Task: estimate the HSE result for Mg on Li's site in Li2HPO3·H2O in P21/c (site 4e at 0.19 0.68 0.61).
Answer: (−/+) defect level above the top of the valence band 5.28 eV and (−/+) defect level below the bottom of the conduction band 2.63 eV

Task: estimate the r2SCAN with HSE06 band edges result for a S-on-Si antisite defect (SSi) in tetragonal Ag₂HgSiS₄ in I4̄2m.
Answer: (2−/−) defect level above the top of the valence band 1.30 eV and (2−/−) defect level below the bottom of the conduction band 0.23 eV

Task: estimate the r2SCAN with HSE06 band edges result for a Mg vacancy (VMg) in orthorhombic MgZn₂O₃ (magnesium zinc oxide) in Imm2 (remark: further charges may be stable).
Answer: (2−/−) defect level above the top of the valence band 2.17 eV and (2−/−) defect level below the bottom of the conduction band 1.04 eV

Task: estimate the HSE result for a native Cs interstitial (Csᵢ) in rhombohedral CsMgH₃ (cesium magnesium hydride) in R3̄m (remark: further charges may be stable).
Answer: (0/+) defect level above the top of the valence band 3.59 eV and (0/+) defect level below the bottom of the conduction band 0.09 eV

Q: What does r²SCAN give for the C-Zn pair (CAl–ZnAl) in alpha-aluminum oxide in R3̄c?
A: The (2+/3+) defect level above the top of the valence band is -0.42 eV, the (+/2+) defect level above the top of the valence band is -0.04 eV, the (0/+) defect level above the top of the valence band is 0.50 eV, the (−/0) defect level above the top of the valence band is 4.24 eV and the (2−/−) defect level above the top of the valence band is 4.69 eV.

Q: What does HSE give for Ga on Ge's site next to N on O's site in rutile GeO2 in P42/mnm?
A: The (2−/−) defect level above the top of the valence band is 2.91 eV and the (2−/−) defect level below the bottom of the conduction band is 0.83 eV.

Task: estimate the r²SCAN result for the Si-H pair (Si_N–Hᵢ) in beta-silicon nitride.
Answer: (0/2+) defect level above the top of the valence band 1.08 eV and (2−/0) defect level above the top of the valence band 3.86 eV

Task: estimate the HSE result for Zn vacancy in CdZn2S3 in Cc (site 4a at 0.0 0.25 0.5).
Answer: (0/2+) defect level above the top of the valence band 0.64 eV, (0/2+) defect level below the bottom of the conduction band 2.18 eV, (2−/0) defect level above the top of the valence band 1.09 eV and (2−/0) defect level below the bottom of the conduction band 1.73 eV

Task: estimate the HSE result for a Sc vacancy (VSc) in half-Heusler ScNiBi.
Answer: (−/0) defect level above the top of the valence band 0.01 eV, (−/0) defect level below the bottom of the conduction band 0.25 eV, (2−/−) defect level above the top of the valence band 0.06 eV, (2−/−) defect level below the bottom of the conduction band 0.21 eV, (3−/2−) defect level above the top of the valence band 0.13 eV and (3−/2−) defect level below the bottom of the conduction band 0.13 eV

Q: What does HSE give for Gd on Hf's site in amorphous HfO2 (mean over sites) (remark: this method failed its lab check; a learned potential made the glass; the carrier often lies away from the defect)?
A: The (−/0) defect level above the top of the valence band is 1.16 eV and the (−/0) defect level below the bottom of the conduction band is 4.45 eV.

Q: What does r2SCAN with HSE06 band edges give for a N atom occupying a Se lattice site (NSe) in tetragonal copper magnesium tin selenide (Cu₂MgSnSe₄) in I4̄?
A: The (−/0) defect level above the top of the valence band is 0.05 eV and the (−/0) defect level below the bottom of the conduction band is 0.92 eV.

Task: estimate the DD-RSH-CAM result for a vanadium atom occupying an In lattice site in monoclinic Bi₃InMo₂O₁₂ (bismuth indium molybdenum oxide) in C2/c.
Answer: (+/2+) defect level above the top of the valence band 1.39 eV, (+/2+) defect level below the bottom of the conduction band 3.33 eV, (0/+) defect level above the top of the valence band 1.52 eV and (0/+) defect level below the bottom of the conduction band 3.19 eV

Task: estimate the DD-RSH-CAM result for a N atom occupying an O lattice site (NO) in monoclinic Sr₆Y₂Al₄O₁₅ (strontium yttrium aluminum oxide) in C2 (site 2a at 0 0.5 0).
Answer: (0/+) defect level above the top of the valence band 2.68 eV, (0/+) defect level below the bottom of the conduction band 4.79 eV, (−/0) defect level above the top of the valence band 3.56 eV and (−/0) defect level below the bottom of the conduction band 3.90 eV

Q: What does r2SCAN with HSE06 band edges give for Ba on Bi's site in BaBi2B4O10 in P21/c (site 4e at 0.27 0.65 0.63) (remark: further charges may be stable)?
A: The (−/0) defect level above the top of the valence band is 1.24 eV and the (−/0) defect level below the bottom of the conduction band is 3.46 eV.

Task: estimate the DD-RSH-CAM result for a F atom occupying a Te lattice site (FTe) in tetragonal Ga₄GeSb₂Te in I4̄2m.
Answer: (−/+) defect level above the top of the valence band 0.64 eV and (−/+) defect level below the bottom of the conduction band 0.28 eV

Q: What does r2SCAN with HSE06 band edges give for a Mg atom occupying a Li lattice site (MgLi) in orthorhombic LiCa₇Ge₃H₃ in Pnma?
A: The (0/+) defect level above the top of the valence band is 1.23 eV and the (0/+) defect level below the bottom of the conduction band is 0.01 eV.

Q: What does r2SCAN with HSE06 band edges give for an interstitial Li atom (Liᵢ) in monoclinic Bi₂P₄O₁₃ in C2/c?
A: The (0/+) defect level above the top of the valence band is 4.78 eV and the (0/+) defect level below the bottom of the conduction band is 1.55 eV.

Q: What does HSE give for a S vacancy (VS) in trigonal BaAg₂S₂ (barium silver sulfide) in P3̄m1 (remark: further charges may be stable)?
A: The (0/2+) defect level above the top of the valence band is 1.09 eV and the (0/2+) defect level below the bottom of the conduction band is 0.87 eV.

Task: estimate the HSE result for an interstitial B atom (Bᵢ) in a-O₆₀Zn₂₀Sn₂₀ (mean over sites) (remark: this method failed its lab check; a learned potential made the glass; only 2 of 6 sites gave a value).
Answer: (2+/3+) defect level above the top of the valence band 2.73 eV, (2+/3+) defect level below the bottom of the conduction band -0.15 eV, (+/2+) defect level above the top of the valence band 1.71 eV and (+/2+) defect level below the bottom of the conduction band 0.88 eV

Q: What does HSE give for a native Bi interstitial (Biᵢ) in monoclinic LaBi₃Se₆ (lanthanum bismuth selenide) in P2₁/m (remark: further charges may be stable)?
A: The (2+/3+) defect level above the top of the valence band is 0.98 eV, the (2+/3+) defect level below the bottom of the conduction band is 0.59 eV, the (+/2+) defect level above the top of the valence band is 1.00 eV, the (+/2+) defect level below the bottom of the conduction band is 0.57 eV, the (0/+) defect level above the top of the valence band is 1.57 eV and the (0/+) defect level below the bottom of the conduction band is 0.00 eV.

Task: estimate the DD-RSH-CAM result for a native Si interstitial (Siᵢ) in pyrochlore scandium disilicate in Fd3̄m (remark: further charges may be stable).
Answer: (2+/4+) defect level above the top of the valence band 4.94 eV, (2+/4+) defect level below the bottom of the conduction band 2.31 eV, (0/2+) defect level above the top of the valence band 6.06 eV and (0/2+) defect level below the bottom of the conduction band 1.19 eV

Q: What does r2SCAN with HSE06 band edges give for a Li atom occupying an In lattice site (LiIn) in bixbyite indium(III) oxide in Ia3̄ (site 24d at 0.28 0 0.25)?
A: The (2−/0) defect level above the top of the valence band is 1.64 eV and the (2−/0) defect level below the bottom of the conduction band is 0.96 eV.

Q: What does r²SCAN give for a Be atom occupying a Si lattice site neighboring a vanadium atom occupying a Si lattice site in 4H-silicon carbide in P6₃mc (remark: at or just beyond a band edge in HSE06)?
A: The (3−/2−) defect level above the top of the valence band is 2.97 eV.

Q: What does HSE give for an As atom occupying a Sn lattice site (AsSn) in tetragonal Ba-Sn compound Ba₃Sn₂ in P4₃2₁2 (remark: further charges may be stable)?
A: The (−/+) defect level above the top of the valence band is 0.71 eV and the (−/+) defect level below the bottom of the conduction band is 0.04 eV.

Task: estimate the HSE result for a F atom occupying an O lattice site (FO) in monoclinic strontium selenite (SrSeO₃) in P2₁/c (site 4e at 0.1 0.66 0.6) (remark: further charges may be stable).
Answer: (0/+) defect level above the top of the valence band 2.40 eV, (0/+) defect level below the bottom of the conduction band 3.49 eV, (−/0) defect level above the top of the valence band 3.04 eV and (−/0) defect level below the bottom of the conduction band 2.85 eV

Q: What does r2SCAN+rVV10 with HSE06 band edges give for Te vacancy in CdZn2Te3 in Cc (site 4a at 0.13 0.26 0.87) (remark: further charges may be stable)?
A: The (0/2+) defect level above the top of the valence band is 0.76 eV, the (0/2+) defect level below the bottom of the conduction band is 1.25 eV, the (2−/0) defect level above the top of the valence band is 1.49 eV and the (2−/0) defect level below the bottom of the conduction band is 0.52 eV.

Q: What does r2SCAN with HSE06 band edges give for Ti on Ta's site in Ba2LaTaO6 in P21/c (remark: further charges may be stable)?
A: The (2−/−) defect level above the top of the valence band is 4.96 eV and the (2−/−) defect level below the bottom of the conduction band is 0.13 eV.

Q: What does PBE0 give for a vacancy of Be next to a vacancy of Be in wurtzite BeO in P63mc (remark: v_Be–v_Be can rearrange into a lower defect)?
A: The (−/0) defect level above the top of the valence band is 2.21 eV and the (2−/−) defect level above the top of the valence band is 2.80 eV.

Task: estimate the r2SCAN+rVV10 with HSE06 band edges result for F on Te's site in In2TeSe2 in I41md.
Answer: (−/+) defect level above the top of the valence band 1.12 eV and (−/+) defect level below the bottom of the conduction band 1.08 eV

Q: What does HSE give for a F atom occupying a Te lattice site (FTe) in tetragonal lanthanum oxytelluride (La₂O₂Te) in I4/mmm?
A: The (0/+) defect level above the top of the valence band is 2.40 eV and the (0/+) defect level below the bottom of the conduction band is 0.37 eV.

Q: What does HSE give for interstitial Mg in Mg2TeSe in Cm (remark: further charges may be stable)?
A: The (+/2+) defect level above the top of the valence band is 2.32 eV and the (+/2+) defect level below the bottom of the conduction band is 0.69 eV.

Task: estimate the HSE result for a Sb atom occupying a Ge lattice site (SbGe) in orthorhombic barium germanate (BaGeO₃) in P2₁2₁2₁.
Answer: (0/+) defect level above the top of the valence band 3.67 eV, (0/+) defect level below the bottom of the conduction band 1.82 eV, (−/0) defect level above the top of the valence band 3.84 eV and (−/0) defect level below the bottom of the conduction band 1.65 eV